Compound, Symmetry, Case, Method, "Best power factor with electrons, as a mean over directions, by a model fitted to full matrix elements [μW/(cm K²)]", "Best power factor with holes, as a mean over directions, by a model fitted to full matrix elements [μW/(cm K²)]"
KSmTe2, R-3m, carriers: both, "a model fitted to full electron-phonon transport (PBEsol, on bands fitted to HSE06's)", 12, 7.0